Crystal; Space group; System; Theory; Remark; Result
tetragonal Sc-Ru-Pd compound Sc4RuPd3; P4/mmm; -; r2SCAN; -; median phonon energy weighted by contribution to the resistivity at 77 K 9.1 meV
monoclinic CuITe2; P21/c; -; r2SCAN+rVV10; -; "m*e (∥ layers) 1.2 m₀; density of states effective mass for electrons 1.5 m₀; CB effective density of states at 300 K 4.5e+19 per cm³; energy of the next conduction band above the lowest one 0.00 eV; hole effective mass 1.5 m₀; in-plane hole effective mass 1.4 m₀"
hexagonal holmium platinum arsenide HoPtAs; P63/mmc; -; r2SCAN; -; "shear modulus G 49.4 GPa; elastic modulus 131 GPa; Poisson's ratio 0.33; theoretical density 12.2 g/cm3; B 118 GPa; universal elastic anisotropy (AU) 0.39"
tetragonal niobium cobalt ruthenium boride Nb2CoRu5B2; P4/mbm; -; r2SCAN; -; E_form -0.40 eV per atom
tetragonal Nb-Rh-Pt compound NbRh2Pt6; P42/mnm; -; r2SCAN; -; "Vzz at the Nb nucleus -0.84 ×10²¹ V/m²; ηQ(Nb) 0.72; magnitude of the Nb quadrupole coupling constant 6.48 MHz; highest NQR transition frequency for Nb 1.03 MHz"
tetragonal calcium palladium antimonide CaPd2Sb2; I4/mmm; -; r2SCAN; -; "ε2 at 3 eV excluding the intraband (Drude) term 12; ε2 at 5 eV excluding the intraband (Drude) term 6.1"
monoclinic Rh-Ti-Ga compound Rh2TiGa; C2/m; -; PBEsol; -; B0 217 GPa
hexagonal Ti-Cu-Al compound Ti2CuAl3; P63/mmc; applied [11-20]–[0001] shear of +3.6%; PBEsol; -; magnetic moment 0.11 μ_B/atom
BaAgO2; P4/mmm; -; r2SCAN-L; -; atomic volume 16.8 Å^3/atom
NaMgCl3; Pnma; (101) surface; r2SCAN; -; surface energy γ 0.30 J/m2
Na3(CO3)Cl; R-3c; -; r2SCAN; -; "mean Na Bader volume 8.8 Å³; mean C Bader volume 3.0 Å³; mean O Bader volume 17.1 Å³; mean Cl Bader volume 32.7 Å³"
monoclinic As2Te5; C2/m; electrons as charge carriers; HSE06 + spin-orbit coupling; -; "Seebeck coefficient (1e+18 cm⁻³ doping, 900 K) -16 μV/K; Seebeck coefficient (1e+19 cm⁻³ doping, 900 K) -25 μV/K; Seebeck coefficient (1e+20 cm⁻³ doping, 900 K) -94 μV/K; Seebeck coefficient (1e+21 cm⁻³ doping, 900 K) -68 μV/K"
orthorhombic InSbTe3; Pnma; -; r2SCAN+rVV10 shifted to the HSE06 gap; -; "refractive index at 589 nm for light polarized along a 4.54; nb(589 nm) 5.66; index of refraction for c-polarized light (589 nm) 4.46"
cubic palladium thallium fluoride PdTl2F6; Fm-3m; -0.75% uniaxial strain parallel to [110]; PBEsol; -; atomic volume 17.2 Å^3/atom
Y3PtAu2; P4/mmm; -; r2SCAN; metallic, and in good metals electrons carry most of the heat; "K/μ 3.01; longitudinal acoustic velocity 3.74 km/s; S-wave velocity VS 1.79 km/s; average elastic wave velocity vm 2.02 km/s; characteristic Debye temperature Θ 213 K; amorphous limit of the lattice thermal conductivity 0.51 W/m-K"
TiOs on c-BN(001); -; -; r2SCAN with HSE06 band edges; this method failed its lab check; "Schottky barrier to the conduction band 3.21 eV; Schottky barrier to the valence band 2.57 eV"
Ti4SnSbN2; P-6m2; -; r2SCAN; -; "bare Drude plasma energy 4.61 eV; minimum unscreened ħω_p over polarizations 2.99 eV; lowest volume plasmon energy Ep 15.78 eV; −Re(ε)/Im(ε) at a wavelength of 633 nm 0.10; solar absorptance of an opaque sample 41 %; visible light transmittance of a 10 nm film 26 %"
LaPdPtSi2; P4/nmm; -; r2SCAN; -; atomic volume 18.3 Å^3/atom
Cs2PdClF3; Amm2; -; r2SCAN; -; "energy above the convex hull 0.0 meV per atom; cohesion energy 3.55 eV per atom; theoretical density 4.21 g/cm3"
double perovskite Ba2HoO6Ru; -; at T = 300 K; r2SCAN; -; "cutoff frequency for 50% of the phonon heat transport 82 cm^-1; cutoff frequency for 90% of the phonon heat transport 182 cm^-1"
cubic magnesium hafnium selenide Mg2Hf3Se8; P213; -; r2SCAN+rVV10; -; "theoretical density 6.14 g/cm3; decomposition energy (negative if stable) 39 meV per atom; cohesion energy 4.97 eV per atom"
tetragonal yttrium cobalt gallium germanide Y2Co4GaGe3; P-4m2; -; optB88-vdW; -; mean density of states in a window of roughly ±0.4 eV centred on EF 0.781 states/eV per atom
monoclinic PSc3Se2; C2/m; -; HSE06; -; theoretical energy gap 0.00 eV
P2O3; P21; -; HSE06; -; theoretical energy gap 4.16 eV